{"compound": "ruthenium/Cd2SeTe (001)", "method": "r2SCAN with HSE06 band edges", "remark": "this method failed a lab check: a barrier's change between two contacts on one III–V crystal; this method failed a lab check: a barrier's change between two nitrides or other such compounds on Si or Ge", "electron injection barrier [eV]": 0.23, "hole injection barrier [eV]": 0.86}